DFT (PBEsol) run on In3GaO6 in R3 finished: volume = 11.9 Å³ per atom
r2SCAN meta-GGA run on Mg2Co3As in R-3m finished: log moment slope with log volume = 1.46, hydrostatic bulk modulus = 119 GPa
HSE06 hybrid DFT run on LiMgIrH6 in P-43m finished: computed least direct gap = 5.06 eV, computed band gap with spin-orbit coupling = 4.52 eV, computed least direct gap with spin-orbit coupling = 4.88 eV
r2SCAN with HSE06 band edges run on SrAgSF in P4/nmm, antisite S on the F sublattice (S_F), under the most favorable growth conditions for the defect (remark: further charges may be stable; The perfect crystal gains by a distortion that a defect or a carrier set off in another calculation, so it is probably unstable at 0 K, and these numbers are for the undistorted form) finished: formation energy with Fermi level at valence band top (charge +1) = 1.74 eV, formation energy with Fermi level at valence band top (charge -1) = 3.60 eV
r2SCAN meta-GGA run on Hf2CrFe3 in R-3m finished: bulk modulus = 145 GPa
r2SCAN+rVV10 run on LiAlTeSe in Pna2_1 finished: shear modulus = 16 GPa, Young's modulus = 42 GPa
r2SCAN meta-GGA run on LaPd2In2 in I4/mmm finished: reflectance (450 nm) = 44 %, reflectance (550 nm) = 50 %, reflectance (633 nm) = 62 %, reflectance (650 nm) = 63 %
BEEF-vdW run on rutile manganese difluoride (remark: in its own antiferromagnetic order) finished: magnetic moment = 0.00 μB per atom
r2SCAN meta-GGA run on NaCa3SiS3 in P-42m finished: magnetic moment = 0.00 μB per atom
mBEEF run on Ti4AlSiC2 in P-6m2, neutral vacancy on the Ti sublattice (V_Ti) (site 1 of 2), 32-atom supercell, referenced to the pure elements (remark: doubtful: it includes the strain energy of another functional's geometry) finished: formation energy = 5.21 eV
r2SCAN meta-GGA run on CaHf(BO3)2 in R-3 finished: bulk modulus = 125 GPa
r2SCAN meta-GGA run on Sr3Ni2P3 in Cmcm finished: electrons per atom (filled shells, Ni 3d) = 9.0, band centre from the Fermi level (filled shells, Ni 3d) = -1.50 eV, electrons per atom (filled shells, P 3p) = 4.3, band centre from the Fermi level (filled shells, P 3p) = -3.08 eV
MACE-MPA-0 (machine-learned potential) run on Cu3BiS4 in P-43m (remark: without LO-TO splitting) finished: highest zone-center phonon = 261 cm⁻¹
r2SCAN+U and HSE06 run on CaCoTeO6 in C2 finished: highest polar longitudinal frequency = 744 cm-1
r2SCAN meta-GGA run on Gd(SO4)(OH) in P2_1/c finished: bulk modulus = 92 GPa
r2SCAN+rVV10 run on C10H8ClN3O2Zn in P-1 finished: shear modulus = 6.4 GPa, Young's modulus = 17.0 GPa, Poisson ratio = 0.32, density = 1.95 g/cm³, hydrostatic bulk modulus = 14.5 GPa, universal anisotropy index = 3.6
r2SCAN+rVV10 run on Fm-3m CaF2(111) on R-3m AgScO2(0001) finished: work of separation = 0.463 J/m², shortest distance across = 2.32 Å, interface dipole = -0.475 eV
r2SCAN meta-GGA run on Mo2Ni8Pd in C2/m finished: site moments (Mo) = 0.15 μB, site moments (Pd) = 0.15 μB
r2SCAN meta-GGA run on triiron aluminide in Fm-3m, (111) slab, a half layer of Fe termination above Fe and Fe finished: work function = 3.92 eV
HSE06 hybrid DFT run on MgCN2 in R-3m finished: volume = 10.9 Å³ per atom
r2SCAN meta-GGA run on Na2IrTeO6 in R3 finished: field gradient Vzz (Te) = 7.82 ×10²¹ V/m², field gradient's asymmetry (Te) = 0.27
r2SCAN shifted to the HSE06 gap + SOC run on tin ditelluride in I-42d finished: computed onset above band gap = 0.56 eV, onset of direct absorption at 10 per μm = 1.70 eV, direct absorption at 589 nm = 31 per μm, efficiency of an ideal solar cell 0.5 μm thick by direct absorption = 16.7 %
r2SCAN+rVV10 run on CsUPo2 in P6_3/mmc finished: effective density of valence states at 300 K = 2.5e+20 per cm³, distance to the next valence band of its spin = 0.00 eV, distance to the valence top of the other spin = 1.29 eV
HSE06 hybrid DFT run on MgY2O4 in Cmce finished: density = 5.187 g/cm³, mean distance to the nearest neighbour = 2.058 Å, lattice constant a = 5.344 Å, lattice constant b = 11.53 Å, lattice constant c = 5.531 Å, mean distance from the Y site to its 8 nearest neighbours = 2.496 Å